Calculated properties

Compound	Symmetry	Method	Theoretical band gap [eV]
monoclinic Tl₃Cr₂PuTe₆	#12	HSE06	0.0
orthorhombic LaAsTe	#62	HSE06	0.5